Q: What does r²SCAN+rVV10 give for CsLiPu2Se4 in Cmcm?
A: The cell volume is 926.7 Å³ and the number of atoms in the cell is 32.

Task: estimate the r2SCAN meta-GGA result for Sc5Si2S3 in Pmmn.
Answer: cell volume 357.2 Å³ and number of formula units Z 2

Q: What does r2SCAN meta-GGA give for hexagonal AuGeSc in P-6m2, no. 187?
A: The cell volume (Z = 2) is 111.7 Å³.

Task: estimate the HSE06 hybrid DFT result for monoclinic strontium monogermanide in P21/m, no. 11.
Answer: cell volume 115.6 Å³ and number of formula units Z 2

Q: What does HSE06 hybrid DFT give for tetragonal Cd4Pt in I4/m, no. 87?
A: The cell volume (10 atoms) is 191.6 Å³ and the volume per atom is 19.16 Å³.

Q: What does r²SCAN+U give for monoclinic FeNi2O4 in C2/m, no. 12?
A: The cell volume (28 atoms) is 287.6 Å³.

Task: estimate the r²SCAN+U result for monoclinic Co16O32RhSr7 in Pm, no. 6.
Answer: cell volume (56 atoms) 614.3 Å³ and volume per atom 10.97 Å³

Q: What does r2SCAN meta-GGA give for triclinic O12PbSr4Zr3 in P-1, no. 2?
A: The cell volume (Z = 1) is 281.3 Å³.

Q: What does DFT (PBEsol) give for monoclinic Au4CuMn in P2/m, no. 10?
A: The cell volume (Z = 1) is 93.77 Å³.

Q: What does r2SCAN meta-GGA give for orthorhombic Ag3F8Pd in C222, no. 21?
A: The cell volume (Z = 2) is 412.8 Å³.

Q: What does PET-OMAD-S (machine-learned potential) give for In2NP in P3m1?
A: The cell volume (Z = 1) is 80.71 Å³.

Q: What does r²SCAN+rVV10 give for trigonal GePt2S4Se2 in P3m1, no. 156?
A: The cell volume (9 atoms) is 182.5 Å³.

Task: estimate the HSE06 hybrid DFT result for orthorhombic NiRhW2 in Pmm2, no. 25.
Answer: cell volume 55.09 Å³, number of formula units Z 1 and volume per atom 13.77 Å³

Task: estimate the DFT (PBEsol) result for LiScS2 in R-3m.
Answer: cell volume (hexagonal axes, Z = 3) 208.0 Å³

Q: What does r2SCAN meta-GGA give for Sr4Au in I4/m?
A: The cell volume (10 atoms) is 433.7 Å³ and the volume per atom is 43.37 Å³.

Task: estimate the r2SCAN meta-GGA result for tetragonal BiHf2NaO6 in P4mm, no. 99.
Answer: cell volume 138.7 Å³, number of atoms in the cell 10 and volume per atom 13.87 Å³

Q: What does r2SCAN meta-GGA give for orthorhombic AgCa3Pd3 in Cmcm, no. 63?
A: The cell volume is 628.3 Å³, the number of atoms in the cell is 28 and the volume per atom is 22.44 Å³.

Task: estimate the r²SCAN+rVV10 result for AgAl2Cl7 in C2.
Answer: cell volume (Z = 2) 516.8 Å³

Q: What does r2SCAN meta-GGA give for cubic AuCaPb in F-43m, no. 216?
A: The cell volume is 330.0 Å³, the number of formula units Z is 4 and the volume per atom is 27.50 Å³.

Q: What does r2SCAN meta-GGA give for hexagonal C2MoW in P-6m2, no. 187?
A: The cell volume is 41.52 Å³ and the number of formula units Z is 1.

Task: estimate the r²SCAN+U result for rhombohedral MgNiO6Pt2 in R3, no. 146.
Answer: cell volume (hexagonal axes, Z = 3) 320.1 Å³ and volume per atom 10.67 Å³

Q: What does MACE-MPA-0 (machine-learned potential) give for SrLaPd6Au4 in Immm?
A: The cell volume (24 atoms) is 482.4 Å³ and the volume per atom is 20.10 Å³.

Task: estimate the r2SCAN meta-GGA result for orthorhombic AgAu2Ba3 in Cmmm, no. 65.
Answer: cell volume 387.2 Å³, number of formula units Z 2 and volume per atom 32.27 Å³

Task: estimate the PET-MAD-S 1.6 (machine-learned potential) result for orthorhombic BaHfInSi2 in Cmmm, no. 65.
Answer: cell volume (Z = 4) 481.0 Å³